Within HSE06, Sr2MgZrS5 (Cmc21, #36) is found to have a calculated minimum vertical gap between the valence and conduction bands of 2.15 eV and a calculated band gap including spin-orbit coupling of 2.07 eV.

Zr5Fe4Au (P4/mmm, #123) was studied in r²SCAN, where its size of the spin moment per iron atom with spin-orbit interaction included equals 1.98 Bohr magnetons.

Li2CN2 (dilithium cyanamide) (I4/mmm, #139) was studied in PBEsol, where its static εr equals 5.2.

Within r2SCAN with HSE06 band edges, MoIr deposited on AlP(001) (remark: this method failed its lab check) is found to have a φBn of 0.80 eV and a φBp of 1.46 eV.